Computed values

Crystal; Space group; Case; Method; Remark; Barrier to splitting gaseous N2 in r2SCAN [eV]
La2Ru2Sn; C2/c; (11-1) surface; r²SCAN; on (11−1), with the saddle 0.24 eV below the gas; 0.00